First-principles data

We ran DFT-PBE on TaTiO₄ (tantalum titanium oxide) (Cmmm) and found that its cell volume V is 137.3 Å³ and its number of atoms in the cell is 12.
We ran DFT-r2SCAN on AlHf₇Ge₁₅O₄₄(AsO₄) (P1) and found that its cell volume is 987.8 Å³ and its number of atoms in the cell is 72.
We ran DFT-r2SCAN on AgPF6 (R-3) and found that its conventional cell volume (hexagonal axes) is 308.2 Å³ and its number of formula units Z is 3.
When MoSi2-type OsAl₂ is calculated with DFT-PBEsol, the unit cell volume is 82.68 Å³, the number of atoms in the cell is 6 and the volume per atom is 13.78 Å³.
When Cd2Be2SSe3 (Amm2) is calculated with PET-MAD-S 1.6 (machine-learned potential), the cell volume V is 345.6 Å³ and the number of formula units Z is 2.
We ran r2SCAN+U on Cs2AlCrF6 (Fm-3m) and found that its unit-cell volume is 648.8 Å³ and its number of formula units Z is 4.
We ran PBEsol+D3 on In₃Se₂S (Cm) and found that its volume of the unit cell is 658.6 Å³ and its number of formula units Z is 4.
We ran DFT-r2SCAN on Ba8Sr23NiO32 (Pmmm) and found that its volume of the unit cell is 1160 Å³ and its number of formula units Z is 1.